## barium nickel fluoride (BaNiF4) [Cmc21]
B3LYP results
unit cell volume (24 atoms): 366.7 Å³

## LaNiAsH [P4/nmm]
DFT (r2SCAN) results
cell volume (8 atoms): 129.5 Å³
volume per atom: 16.19 Å³

## ZrV2Mn [Immm]
hybrid DFT (HSE06) results
unit-cell volume: 116.3 Å³
number of atoms in the cell: 8

## Fe6PtPdMn2 [P4mm]
DFT (PBEsol) results
remark: doubtful
unit-cell volume: 117.4 Å³
number of atoms in the cell: 10

## In4S5 [Pm]
hybrid DFT (HSE06) results
volume of the conventional unit cell: 298.1 Å³
number of formula units Z: 1

## Ta6Co16Ge7 [Fm-3m]
DFT (r2SCAN) results
conventional cell volume: 1451 Å³
number of atoms in the cell: 116
volume per atom: 12.51 Å³

## In2GaN3 [I-4m2]
DFT (PBEsol) results
unit cell volume (Z = 2): 168.3 Å³

## TaSn [P213]
PET-OMAD-S (machine-learned potential) results
unit cell volume: 156.0 Å³
number of atoms in the cell: 8

## MgGa2TiO6 [Pna21]
r2SCAN+rVV10 results
unit-cell volume: 415.2 Å³
number of atoms in the cell: 40

## In6GaAs7 [R3m]
SevenNet-0 (machine-learned potential) results
volume of the unit cell (hexagonal axes): 1210 Å³
number of formula units Z: 3
volume per atom: 28.81 Å³

## ZnSc2S4 [Imma]
DFT (r2SCAN) results
unit cell volume (Z = 8): 1159 Å³

## Cr3Pd7 [C2/m]
DFT (PBEsol) results
remark: not the ground state
cell volume: 282.3 Å³
number of atoms in the cell: 20

## Na4Hg4Te3Se [Cm]
DFT (r2SCAN) results
cell volume V (24 atoms): 775.8 Å³

## TaNbW2 [Fm-3m]
LAK results
unit cell volume: 280.5 Å³
number of formula units Z: 4

## ScCo2B2 [I4/mmm]
DFT (PBE) results
unit cell volume (10 atoms): 102.1 Å³

## Zr2CN [P4/mmm]
PET-OMat-S (machine-learned potential) results
volume of the conventional unit cell (Z = 1): 50.33 Å³
volume per atom: 12.58 Å³

## In4AsSb3 [Pmm2]
PET-OMat-S (machine-learned potential) results
unit cell volume (8 atoms): 277.8 Å³

## RuIrGeSi [P4mm]
LAK results
unit cell volume: 55.43 Å³
number of formula units Z: 1

## BiScO3 [P4mm]
rev-vdW-DF2 results
volume of the unit cell (Z = 1): 72.48 Å³

## Fe2NiZnN [P4/mmm]
PET-OMat-S (machine-learned potential) results
unit cell volume: 54.43 Å³
number of formula units Z: 1

## RuCo [C2/m]
DFT (PBE) results
unit-cell volume: 97.92 Å³
number of formula units Z: 4
volume per atom: 12.24 Å³

## CuPt-ordered Ga2PAs [R3m]
PBEsol+D3 results
volume of the conventional unit cell (hexagonal axes): 257.2 Å³
number of formula units Z: 3

## AuAsTe [Cm]
HSE06+D3(BJ) results
cell volume V: 272.7 Å³
number of formula units Z: 4

## Er4Pd3Cu [Pmm2]
DFT (r2SCAN) results
unit cell volume (Z = 1): 169.4 Å³

## PH2F3 [Cmcm]
rVV10 results
remark: doubtful: two programs disagree under rVV10
unit cell volume (Z = 4): 268.0 Å³
volume per atom: 11.17 Å³

## CuPt2Te2 [R-3m]
DFT (r2SCAN) results
unit-cell volume (hexagonal axes, Z = 3): 298.5 Å³

## potassium dimolybdate (K2Mo2O7) [P-1]
r2SCAN+rVV10 results
unit cell volume (Z = 2): 339.9 Å³

## In5P3Sb2 [I-4m2]
vdW-DF-C09 results
unit cell volume: 591.0 Å³
number of formula units Z: 2

## Ti2AlC MAX phase [P63/mmc]
rev-vdW-DF2 results
unit cell volume: 111.3 Å³
number of atoms in the cell: 8

## alpha-lithium gallate [R-3m]
DFT (r2SCAN) results
unit-cell volume (hexagonal axes, Z = 3): 105.5 Å³

## Zn2Hg2STe3 [Cm]
Stillinger-Weber (force field) results
conventional cell volume: 459.2 Å³
number of formula units Z: 2
volume per atom: 28.70 Å³

## Ca2Rh3As3 [Immm]
DFT (r2SCAN) results
unit cell volume (Z = 4): 599.7 Å³